Simulation summary

Q: What does DFT-r2SCAN give for tetragonal NiC<sub>4</sub>N<sub>6</sub> [P4<sub>2</sub>/mnm]?
A: The effective mass of electrons is 2.70 m_e.

Task: estimate the DFT-r2SCAN result for orthorhombic Hf<sub>2</sub>Ca<sub>2</sub>S<sub>3</sub>O<sub>3</sub> [Fmm2].
Answer: effective mass of electrons 0.48 m_e

Task: estimate the r2SCAN+rVV10 result for TlHg2TcCl8 [P-1].
Answer: effective mass of electrons 2.90 m_e

Q: What does DFT-r2SCAN give for TiMnCoGe [F-43m]?
A: The effective mass of electrons is 2.40 m_e.

Task: estimate the DFT-r2SCAN result for rhombohedral CsRbK2ZnSb2 [R3m].
Answer: effective mass of electrons 0.27 m_e

Task: estimate the r2SCAN+U+rVV10 result for monoclinic GaMnBrCl<sub>4</sub> [C2/m].
Answer: effective mass of electrons 0.61 m_e

Q: What does vdW-DF-cx give for Ta3NbO10 [Cm] (remark: doubtful)?
A: The effective mass of electrons is 0.42 m_e.

Q: What does DFT-HSE06 give for monoclinic Hg<sub>4</sub>Mg<sub>2</sub>Se<sub>4</sub>TeS [Cm]?
A: The effective mass of electrons is 0.09 m_e.

Task: estimate the WC result for tetragonal ordered YAl<sub>0.5</sub>Ga<sub>0.5</sub>O<sub>2</sub>S [I4mm].
Answer: effective mass of electrons 0.29 m_e

Task: estimate the DFT-r2SCAN result for rhombohedral ordered Mg<sub>0.5</sub>Hg<sub>0.5</sub>F<sub>3</sub> [R-3].
Answer: effective mass of electrons 8.90 m_e

Q: What does HLE17 give for orthorhombic In<sub>2</sub>Ba<sub>2</sub>O<sub>5</sub>?
A: The effective mass of electrons is 0.31 m_e.

Task: estimate the DFT-r2SCAN result for cubic ScBa<sub>2</sub>AsO<sub>6</sub> [Fm-3m].
Answer: effective mass of electrons 0.57 m_e

Task: estimate the TM result for CsCdBiBr6 [P312] (remark: doubtful).
Answer: effective mass of electrons 1.24 m_e

Task: estimate the DFT-PBEsol result for monoclinic SnCuLuS<sub>3</sub> [P2<sub>1</sub>/m].
Answer: effective mass of electrons 0.44 m_e

Q: What does r2SCAN+rVV10 give for triclinic Cs<sub>2</sub>PS<sub>5</sub> [P-1]?
A: The effective mass of electrons is 4.40 m_e.

Q: What does r2SCAN+rVV10 give for monoclinic AcCeK<sub>2</sub>Se<sub>4</sub> [P2/m]?
A: The effective mass of electrons is 22.00 m_e.

Task: estimate the DFT-r2SCAN result for rhombohedral PaGdO<sub>4</sub> [R-3m].
Answer: effective mass of electrons 3.30 m_e

Q: What does DFT-r2SCAN give for ZnBeSi2O6 [Ibam]?
A: The effective mass of electrons is 0.53 m_e.

Q: What does r2SCAN+rVV10 give for orthorhombic ordered Ge<sub>0.5</sub>Sn<sub>0.5</sub>Se<sub>0.75</sub>Te<sub>0.25</sub> [Amm2]?
A: The effective mass of electrons is 0.23 m_e.

Q: What does DFT-r2SCAN give for cubic YLiCs<sub>2</sub>F<sub>6</sub> [Fm-3m]?
A: The effective mass of electrons is 0.49 m_e.

Q: What does r2SCAN+rVV10 give for monoclinic Au<sub>2</sub>ZnF<sub>8</sub> [C2/m]?
A: The effective mass of electrons is 1.30 m_e.

Task: estimate the DFT-PBEsol result for Pb2MgSTeSe [Cm] (remark: doubtful).
Answer: effective mass of electrons 0.25 m_e

Q: What does DFT-r2SCAN give for trigonal IrAgCaF<sub>6</sub> [P-31c]?
A: The effective mass of electrons is 0.63 m_e.

Task: estimate the DFT-PBEsol result for wurtzite CdSe.
Answer: effective mass of electrons 0.05 m_e
As measured, it has an electron mass of 0.13 m_e (wurtzite, 300 K).

Task: estimate the r2SCAN+rVV10 result for rhombohedral ordered K<sub>0.625</sub>Na<sub>0.375</sub>Br [R-3m].
Answer: effective mass of electrons 0.37 m_e

Task: estimate the DFT-r2SCAN result for double antiperovskite Na<sub>6</sub>OSI<sub>2</sub>.
Answer: effective mass of electrons 0.30 m_e

Q: What does r2SCAN+rVV10 give for Rb3TaPo2S2 [Fmm2]?
A: The effective mass of electrons is 1.10 m_e.

Q: What does mTASK give for Sb4SSeTe4 [Cm]?
A: The effective mass of electrons is 0.18 m_e.

Q: What does DFT-r2SCAN give for Sr4ZrTi3O12 [P4/mmm]?
A: The effective mass of electrons is 0.71 m_e.

Task: estimate the DFT-r2SCAN result for tetragonal CuK<sub>2</sub>Cs<sub>4</sub>Si<sub>2</sub>O<sub>8</sub> [P4<sub>2</sub>/mnm].
Answer: effective mass of electrons 40.00 m_e

Q: What does DFT-r2SCAN give for monoclinic CdCu<sub>2</sub>SiS<sub>2</sub>Te<sub>2</sub> [C2]?
A: The effective mass of electrons is 0.15 m_e.

Q: What does DFT-r2SCAN give for triclinic Mo<sub>4</sub>Nd<sub>2</sub>O<sub>15</sub> [P-1]?
A: The effective mass of electrons is 42.00 m_e.